Simulation summary

Crystal & Space group & System & Theory & Result \\
\hline
monoclinic PaLiK2O4 & P2/m, #10 & - & DFT (r2SCAN) & formation energy from the elements -2.7 eV atom⁻¹ \\
orthorhombic C7H5CuN3O2 & Pnma, #62 & - & r2SCAN+rVV10 & spin splitting between the valence band edges 0.27 eV; opposite-spin conduction band edge above the CBM 1.62 eV \\
(001)-oriented monoclinic Pd6Pt2Nb surface & C2/m, #12 & film thickness 11.8 Å & r2SCAN+SOC & specific surface energy 1.6 J/m² \\
MgPbSnSe3 & P3m1 & (11-20) surface, 6.2 Å film & DFT-PBEsol & specific surface energy 0.5 J/m² \\